First-principles data

- NaBe3AlC2H2 in P63mc: r2SCAN net magnetic moment 0.00 μB/atom